Compound & Space group & Method & Result \\
\hline
Be4SiC3N8 & C2 & r2SCAN & cell volume 317.0 Å³; number of formula units Z 2; volume per atom 9.905 Å³ \\
Rh$_3$ScB$_2$ & P6/mmm, no. 191 & HSE06 & unit cell volume 74.35 Å³; number of formula units Z 1 \\
MoIr2Co & Ama2 & r2SCAN & cell volume (16 atoms) 219.5 Å³; volume per atom 13.72 Å³ \\
Cr$_3$MgK$_4$O$_{12}$ & P$\bar{3}$, no. 147 & r2SCAN & volume of the unit cell 658.4 Å³; number of atoms in the cell 40 \\
S$_3$O$_4$Cl$_6$ & C2, no. 5 & r2SCAN+D4 & unit cell volume (26 atoms) 618.0 Å³; volume per atom 23.77 Å³ \\
In$_3$Cu$_3$Pd$_4$Ni$_2$ & P3m1, no. 156 & PBEsol & unit cell volume 172.9 Å³; number of atoms in the cell 12 \\
AlLiRb$_2$F$_6$ & P$\bar{3}$m1, no. 164 & HSE06 & cell volume V (10 atoms) 152.1 Å³; volume per atom 15.21 Å³ \\
VTi$_2$B$_2$ & P4/mbm, no. 127 & PET-MAD-S 1.6 (machine-learned potential) & unit cell volume (10 atoms) 112.1 Å³; volume per atom 11.21 Å³ \\
27R-SiC & R3m, no. 160 & r2SCAN & volume of the unit cell (hexagonal axes) 557.8 Å³; number of formula units Z 27 \\
Pt$_5$Sr & P6/mmm, no. 191 & PBEsol & unit cell volume 110.1 Å³; number of formula units Z 1; volume per atom 18.35 Å³ \\
PtFe$_3$ & P2/m, no. 10 & PBEsol & volume of the unit cell 50.50 Å³; number of formula units Z 1 \\
Ti$_3$N & R$\bar{3}$c, no. 167 & MACE-MPA-0 (machine-learned potential) & cell volume V (hexagonal axes, Z = 6) 331.7 Å³ \\
BiGaO2S & P4mm & MS1 & unit cell volume 81.62 Å³; number of formula units Z 1 \\
GaZnMn$_4$C$_2$ & P$\bar{6}$m2, no. 187 & PBEsol & unit cell volume 85.73 Å³; number of formula units Z 1 \\
ZnCd$_2$MgS$_4$ & P$\bar{4}$2m, no. 111 & LDA & conventional cell volume 174.7 Å³; number of atoms in the cell 8 \\
TaTl$_2$CsSe$_4$ & I$\bar{4}$2m, no. 121 & r2SCAN+rVV10 & conventional cell volume (Z = 2) 533.8 Å³ \\